Calculated properties

LaZnSbO (P4/nmm), at 600 K by r²SCAN -> ω at 50% κph accumulation 52 cm-1, ω at 90% κph accumulation 316 cm-1
ZrNF (zirconium nitride fluoride) (P2_1/c), T = 300 K by r²SCAN -> ω at 50% κph accumulation 102 cm-1, ω at 90% κph accumulation 515 cm-1
HgO (P3221), at 300 K by r2SCAN+rVV10 -> ω at 50% κph accumulation 47 cm-1, ω at 90% κph accumulation 205 cm-1
CuMgCr4Se8 (F-43m), T = 600 K by r²SCAN -> ω at 50% κph accumulation 38 cm-1, ω at 90% κph accumulation 90 cm-1
SrMoSbO6 (P-31c), T = 300 K by r2SCAN+U -> ω at 50% κph accumulation 57 cm-1, ω at 90% κph accumulation 169 cm-1
CuMnSnS4 (Imma), T = 600 K by r²SCAN -> ω at 50% κph accumulation 41 cm-1, ω at 90% κph accumulation 101 cm-1
La2ZrS5 (Pnma), at 300 K by r²SCAN -> ω at 50% κph accumulation 45 cm-1, ω at 90% κph accumulation 126 cm-1
R-niobium pentoxide, T = 300 K by r²SCAN -> ω at 50% κph accumulation 85 cm-1, ω at 90% κph accumulation 327 cm-1
La2CoTiO6 (P21/c), at 600 K by r2SCAN+U -> ω at 50% κph accumulation 53 cm-1, ω at 90% κph accumulation 196 cm-1
BiS2 (bismuth disulfide) (C2/m), T = 300 K by r2SCAN+rVV10 -> ω at 50% κph accumulation 32 cm-1, ω at 90% κph accumulation 145 cm-1
Cs3(B12H12)I (R-3m), T = 300 K by r²SCAN -> ω at 50% κph accumulation 39 cm-1, ω at 90% κph accumulation 85 cm-1
Li2CN2 (lithium cyanamide) (I4/mmm), T = 600 K by r²SCAN -> ω at 50% κph accumulation 114 cm-1
Pb7SnTe8 (Fm-3m), T = 300 K by r2SCAN+rVV10 -> ω at 50% κph accumulation 39 cm-1, ω at 90% κph accumulation 86 cm-1
MgSnN2 (magnesium tin nitride) (I-42d), T = 300 K by r²SCAN -> ω at 50% κph accumulation 69 cm-1, ω at 90% κph accumulation 147 cm-1
Ba2Lu2O5 (Ima2), T = 300 K by r²SCAN -> ω at 50% κph accumulation 37 cm-1, ω at 90% κph accumulation 142 cm-1
Y2CSe (R-3m), T = 300 K by r²SCAN -> ω at 50% κph accumulation 97 cm-1, ω at 90% κph accumulation 169 cm-1